DFT results

Calculations on Sc₂Ag (I4/mmm) with PBEsol yield a volume of 21.0 Å³ per atom. Calculations on a Ni substitutional on Ga in Ga₄TiO₈ (C2/m) (site 4i at 0.24 0 0.64) with r²SCAN with HSE06 band edges (remark: further charges may be stable) yield a unpaired electrons (charge +1) of 0.00, a unpaired electrons (charge 0) of 1 and a unpaired electrons (charge -1) of 2.